Crystal & Symmetry & Theory & Remark & Result \\
\hline
trigonal N3 Sn2 Y1 & P-3m1 & PBEsol & - & cell volume V 85.15 Å³; number of formula units Z 1; volume per atom 14.19 Å³ \\
tetragonal As1 Cd2 Na2 P1 & P-4m2 & WC & - & unit cell volume 133.9 Å³; number of formula units Z 1; volume per atom 22.31 Å³ \\
orthorhombic Ba1 H4 Mg1 & Cmcm & PBEsol & - & cell volume V 308.7 Å³; number of formula units Z 4 \\
orthorhombic Cd6 Mg1 O7 & Imm2 & r2SCAN & - & volume of the unit cell (Z = 2) 436.0 Å³ \\
cubic As1 Ir1 Sr1 & P213 & r2SCAN+rVV10 & - & unit-cell volume 276.5 Å³; number of atoms in the cell 12 \\
orthorhombic Rh1 Ru3 & Cmcm & PET-OMAD-S (machine-learned potential) & - & cell volume V (16 atoms) 213.3 Å³ \\
monoclinic Ag2 I4 Pb1 & C2/m & MS0 & - & unit cell volume (14 atoms) 551.1 Å³ \\
vacancy-ordered double perovskite Rb2SnCl6 & Fm-3m & r2SCAN & - & unit cell volume 1047 Å³; number of atoms in the cell 36; volume per atom 29.09 Å³ \\
monoclinic Ge2 Sn1 Te3 & P21/m & PBEsol & - & unit cell volume (Z = 2) 342.2 Å³ \\
rhombohedral Hg4 Mg1 S3 Se2 & R3m & HSE06 & - & unit-cell volume (hexagonal axes) 799.4 Å³; number of atoms in the cell 30 \\
hexagonal Pd5 Ru1 & P-62m & SevenNet-l3i5 (machine-learned potential) & - & unit cell volume (6 atoms) 91.07 Å³; volume per atom 15.18 Å³ \\
rhombohedral graphite (C) & - & vdW-DF3-opt2 & - & cell volume V (hexagonal axes) 51.93 Å³; number of atoms in the cell 6 \\
tetragonal Au1 Si3 Sr1 & I4mm & r2SCAN0 & - & unit-cell volume (Z = 2) 191.8 Å³; volume per atom 19.18 Å³ \\
IrRuO3 & Pm-3m & revTPSS & doubtful & cell volume (5 atoms) 56.66 Å³ \\
orthorhombic tridymite (SiO2) & C2221 & r2SCAN & - & cell volume 357.2 Å³; number of atoms in the cell 24; volume per atom 14.88 Å³ \\
monoclinic Be2 Se3 Zn1 & Cc & MACE-MPA-0 (machine-learned potential) & - & volume of the conventional unit cell 467.3 Å³; number of formula units Z 4 \\